DFT results

crystal & space group & case & functional & remark & mean distance from the doped site to its 8 nearest neighbours [Å] \\
\hline
TiMnCoSn & F$\bar{4}$3m, no. 216 & molybdenum-on-manganese substitution (Mo$_{\mathrm{Mn}}$), sublattice concentration 1/8 & r2SCAN meta-GGA & doubtful: the cells may be in different spin or electronic states, so their differences needn't come from the stated change & 2.666 \\